| Formula | Symmetry | System | Method | Remark | Result | experiment |
|---|---|---|---|---|---|---|
| a-Si₂₈.₅La₅.₈O₆₅.₇ | - | - | r2SCAN+rVV10 | a learned potential made the glass; this method failed its lab check; its conductivities tend to be low | κ at 300 K in the Allen-Feldman model 0.759 W m⁻¹ K⁻¹; 300 K thermal diffusivity 0.430 mm²/s | - |
| rhombohedral Ba₂ZnTeO₆ | R-3m, No. 166 | - | r2SCAN | - | linear strain along a (%) per 1% increase in volume 0.35; % change in c per 1% change in cell volume 0.30 | - |
| orthorhombic BaCaZn₁₀ | Pmmm, No. 47 | - | r2SCAN | - | absolute value of eQV_zz/h at the calcium nucleus 0.654 MHz; frequency of the uppermost Ca NQR line 0.127 MHz | - |
| hexagonal Li₈CrS₆ | P6₃cm, No. 185 | - | r2SCAN | - | energy above hull (E_hull) 75 meV per atom; atomization energy per atom 3.58 eV/atom; crystallographic density D_x 1.86 g cm⁻³ | - |
| orthorhombic TaNb₁₁ | Immm, No. 71 | - | r2SCAN | - | calculated band gap including spin-orbit coupling 0.00 eV | - |
| rhombohedral La₂PtP | R-3m, No. 166 | - | r2SCAN+rVV10 | - | interband part of Im ε(ω) at a photon energy of 0.5 eV 21; interband part of Im ε(ω) at a photon energy of 0.75 eV 10; interband part of Im ε(ω) at a photon energy of 1 eV 6.5; interband part of Im ε(ω) at a photon energy of 1.25 eV 5.7; interband part of Im ε(ω) at a photon energy of 1.5 eV 2.3; interband part of Im ε(ω) at a photon energy of 2 eV 7.7 | - |
| rhombohedral Sr₇Sn(BO₃)₆ | R-3, No. 148 | conduction electrons | HSE06+SOC | - | Seebeck coefficient at 600 K and a carrier concentration of 1e+18 cm⁻³ -521 μV/K; Seebeck coefficient at 600 K and a carrier concentration of 1e+19 cm⁻³ -324 μV/K; Seebeck coefficient at 600 K and a carrier concentration of 1e+20 cm⁻³ -145 μV/K; Seebeck coefficient at 600 K and a carrier concentration of 1e+21 cm⁻³ -29 μV/K | - |
| LaMg2H7 | P41212 | - | GW (G₀W₀@r2SCAN) | - | quasiparticle renormalization factor Z at the VBM 0.78; quasiparticle renormalization factor Z at the CBM 0.80 | - |
| monoclinic LaYFe₂Si₄ | Pm, No. 6 | - | r2SCAN | - | lanthanum 5d density of states at the Fermi energy per eV per lanthanum atom 0.39; lanthanum 4f density of states at the Fermi energy per eV per lanthanum atom 0.070; yttrium 4d density of states at the Fermi energy per eV per yttrium atom 0.39; iron 3d density of states at the Fermi energy per eV per iron atom 0.68; silicon 3p density of states at the Fermi energy per eV per silicon atom 0.15 | - |
| CaTiO3 | Imma | electrons | HSE06+SOC | - | Seebeck coefficient at 300 K and a carrier concentration of 1e+18 cm⁻³ -551 μV/K; Seebeck coefficient at 300 K and a carrier concentration of 1e+19 cm⁻³ -356 μV/K; Seebeck coefficient at 300 K and a carrier concentration of 1e+20 cm⁻³ -183 μV/K; Seebeck coefficient at 300 K and a carrier concentration of 1e+21 cm⁻³ -84 μV/K | - |
| trigonal SrGe₄O₉ | P321, No. 150 | Ge 3d, reference: germanium, in space group 227 | r2SCAN | - | electron binding energy with the valence band edge E_v taken as zero 28.53 eV; core-level shift -0.83 eV; initial-state contribution to the binding energy shift -2.06 eV; final-state contribution to the core-level shift 1.23 eV | - |
| monoclinic TlIF | P2₁/c, No. 14 | - | r2SCAN+rVV10 | - | calculated smallest same-k valence-to-conduction gap with SOC 2.09 eV | - |
| W2Ru5Ir | Amm2 | - | r2SCAN | - | elastic tensor component C44 191 GPa; elastic tensor component C55 189 GPa; elastic tensor component C66 188 GPa | - |
| rhombohedral USn | R-3m, No. 166 | +0.8% uniaxial strain along [0001] | PBEsol | - | wavenumber of the lowest-lying optical phonon at the Brillouin zone centre (negative if imaginary) 58.69 cm⁻¹ | - |
| cubic KY₃F₁₀ | Fm-3m, No. 225 | - | r2SCAN0 | - | calculated direct gap E_g^dir 10.35 eV; crystallographic density D_x 4.34 g cm⁻³; decomposition energy ΔE_d (compound minus competing phases) 0 meV per atom | density = 4.28 g/cm³ (cubic, 300 K) |
| tetragonal SrCaTe₄ | P4/nbm, No. 125 | - | r2SCAN+rVV10 | - | highest phonon frequency ω_max 212 cm⁻¹; highest zone-centre LO frequency 212 cm⁻¹; phonon band center 104 cm⁻¹; T_D derived from the average phonon frequency 200 K; widest gap in the phonon density of states 0 cm⁻¹; zero-point vibrational energy 19.4 meV per atom | - |